Computed values

At the DFT (r2SCAN) level, monoclinic LaRuAl$_{11}$ (C2/m) shows a DOS at the Fermi level of 0.38 per eV per atom. According to DFT (r2SCAN), tetragonal SrAu$_4$ZnIn (I-4m2) has a DOS at the Fermi level of 0.35 per eV per atom.